Simulation summary

[DFT-PBEsol] α-magnesium: density of states within about 0.2 eV of the Fermi level = 0.428 states/eV per atom, Drude plasma energy (mean over directions) = 7.735 eV, Drude plasma energy (in the basal plane) = 7.536 eV, Drude plasma energy (along c) = 8.119 eV, resistivity times mean free path, ρλ (mean over directions) = 9.336 10⁻¹⁶ Ω m², resistivity times mean free path, ρλ (in the basal plane) = 9.667 10⁻¹⁶ Ω m²
[DFT-PBEsol] AgCuTi (No. 156): density of states within about 0.2 eV of the Fermi level = 0.830 states/eV per atom, mean Fermi velocity = 3.371 10⁵ m/s, shear modulus (Hill average) = 29.78 GPa, Young's modulus (Hill average) = 82.84 GPa, elastic constant C11 = 173.7 GPa, elastic constant C12 = 98.88 GPa